Compound & Symmetry & Theory & Result \\
\hline
LaAgSbF & No. 129 & DFT-r2SCAN & V/N 21.4 Å³/atom \\
TlAuBr3 & Cmc21 & r2SCAN+rVV10 & DOS-weighted average of E − E$_{F}$ over occupied Br 4p states -2.81 eV \\
Pa$_{2}$AsON & No. 156 & DFT-r2SCAN & ε$_{2}$ at 3 eV excluding the intraband (Drude) term 9.3; ε$_{2}$ at 5 eV excluding the intraband (Drude) term 8.4 \\
Rb$_{3}$BiPu$_{2}$O$_{9}$ & No. 156 & DFT-r2SCAN & theoretical band gap 0.95 eV \\